crystal, space group, method, result
orthoferrite YbFeO3, Pnma, r2SCAN+D4, unit cell volume 217.4 Å³; number of formula units Z 4; volume per atom 10.87 Å³
CSiO4, P63, SevenNet-0 (machine-learned potential), unit cell volume (Z = 2) 143.7 Å³; volume per atom 11.97 Å³
CdSc2S4, Ama2, MACE-MPA-0 (machine-learned potential), unit cell volume (Z = 4) 643.6 Å³
MgZnAl4O8, F-43m, SevenNet-l3i5 (machine-learned potential), unit cell volume 546.3 Å³; number of formula units Z 4